cubic TiCo4Al (F-43m) by MACE-MPA-0 (machine-learned potential) -> unit cell volume (Z = 4) 291.6 Å³
Y2Au2In (P4/mbm) by r²SCAN -> conventional cell volume 234.0 Å³, number of atoms in the cell 10
monoclinic C8H12NO5PS2 (P21/m) by r²SCAN+rVV10 -> unit cell volume (58 atoms) 599.7 Å³
PbFCl-type SrFI by PET-OMAD-S (machine-learned potential) -> unit cell volume (Z = 2) 157.5 Å³, volume per atom 26.25 Å³
tetragonal HgBeS2 (I-42d) by r²SCAN -> conventional cell volume (Z = 4) 307.2 Å³, volume per atom 19.20 Å³
cubic Sr7PbO8 (Fm-3m) by r²SCAN -> cell volume V 1103 Å³, number of atoms in the cell 64
Sr2Cu2Zn (Immm) by PET-OMat-S (machine-learned potential) -> conventional cell volume 253.9 Å³, number of formula units Z 2
orthorhombic HfV3Mo2Ge4 (Amm2) by PET-OMat-S (machine-learned potential) -> cell volume V 309.0 Å³, number of formula units Z 2, volume per atom 15.45 Å³
monoclinic Cs2K2Cd2Te3Se (C2) by GGA-PBEsol -> unit cell volume (20 atoms) 752.5 Å³, volume per atom 37.62 Å³
orthorhombic RuOs2B6 (Pmmn) by r²SCAN -> unit cell volume 163.6 Å³, number of atoms in the cell 18
tetragonal MgIr2Al3 (P4/mmm) by GGA-PBEsol -> cell volume 92.39 Å³, number of formula units Z 1
hexagonal VAuGa (P-62m) by GGA-PBEsol (remark: not the ground state) -> unit cell volume 138.2 Å³, number of formula units Z 3, volume per atom 15.35 Å³
monoclinic MgFeSi2N4 (Pc) by r²SCAN -> conventional cell volume 168.3 Å³, number of atoms in the cell 16
trigonal SnCSb (P-3m1) by r²SCAN+rVV10 -> conventional cell volume (18 atoms) 424.1 Å³
trigonal hafnium tungstate (P-3m1) by rVV10 (remark: doubtful: it relaxed to a cell whose proportions differ from the given one's by over 8%) -> unit cell volume 176.6 Å³, number of atoms in the cell 11
orthorhombic Ni3Ga2Ge (P212121) by r²SCAN -> volume of the conventional unit cell (Z = 4) 295.4 Å³, volume per atom 12.31 Å³